Stillinger-Weber (force field) run on Zn3CdHg2S6 (P1) finished: unit cell volume (Z = 1) = 267.5 Å³, volume per atom = 22.29 Å³
r2SCAN+D4 run on CuAlP2S6 (#146) finished: unit cell volume (hexagonal axes) = 595.5 Å³, number of formula units Z = 3
GGA-PBE run on hexagonal YAlO3 (P63/mmc) finished: unit cell volume = 120.0 Å³, number of formula units Z = 2, volume per atom = 12.00 Å³
r²SCAN run on SrAgGe3 (#107) finished: unit cell volume = 219.6 Å³, number of atoms in the cell = 10, volume per atom = 21.96 Å³
r²SCAN run on BaW3N6 (P-62m) finished: unit cell volume (10 atoms) = 149.2 Å³
r²SCAN run on Sc4RhPt5 (#12) finished: unit cell volume = 333.4 Å³, number of atoms in the cell = 20
PET-OMat-S (machine-learned potential) run on TaV2MoO6 (R3) (remark: doubtful: it relaxed to a cell whose proportions differ from the given one's by over 8%) finished: unit cell volume (hexagonal axes) = 360.9 Å³, number of atoms in the cell = 30, volume per atom = 12.03 Å³
DFT-LDA run on In3GaSb4 (P-43m) finished: unit cell volume (8 atoms) = 257.6 Å³, volume per atom = 32.19 Å³
MEAM (force field) run on CrMn2Ni (P4/mmm) finished: unit cell volume = 47.86 Å³, number of atoms in the cell = 4
PBE+D3 run on Ga4Al3As6Sb (I-4m2) finished: unit cell volume = 679.9 Å³, number of atoms in the cell = 28
PET-MAD-S 1.6 (machine-learned potential) run on Y3RhIn2Al3 (#189) finished: unit cell volume (9 atoms) = 196.6 Å³
MS1 run on MgNi2Ga (#225) finished: unit cell volume = 198.9 Å³, number of atoms in the cell = 16, volume per atom = 12.43 Å³
r²SCAN run on γ-copper iodide finished: unit cell volume = 218.6 Å³, number of formula units Z = 4
r²SCAN run on Cs4RbKBi2 (P-62m) finished: unit cell volume = 1317 Å³, number of formula units Z = 3
r²SCAN run on Ag2MoO5 (#15) finished: unit cell volume (64 atoms) = 981.1 Å³
DFT-LDA run on hexagonal tungsten mononitride (#187) finished: unit cell volume (Z = 1) = 19.66 Å³
SG4 run on NbWSi2C4 (#156) finished: unit cell volume (8 atoms) = 93.29 Å³, volume per atom = 11.66 Å³
PET-OMat-S (machine-learned potential) run on Hf2Rh6C (Fm-3m) finished: unit cell volume = 514.4 Å³, number of formula units Z = 4, volume per atom = 14.29 Å³
r²SCAN run on vanadium arsenide (#109) finished: unit cell volume = 119.8 Å³, number of atoms in the cell = 8, volume per atom = 14.98 Å³
PET-OMat-S (machine-learned potential) run on Ti3C2Si (P63/mmc) finished: unit cell volume = 145.4 Å³, number of atoms in the cell = 12
GGA-PBEsol run on LiNbO3-type MgTiO3 (R3c) finished: unit cell volume (hexagonal axes) = 304.8 Å³, number of atoms in the cell = 30
WC run on gallium niobate (#216) finished: unit cell volume = 611.2 Å³, number of formula units Z = 4
MACE-MPA-0 (machine-learned potential) run on NbCoAl (#62) finished: unit cell volume (Z = 4) = 173.2 Å³, volume per atom = 14.43 Å³
DFT-LDA run on Ge5Sn3 (Pmm2) finished: unit cell volume = 206.7 Å³, number of formula units Z = 1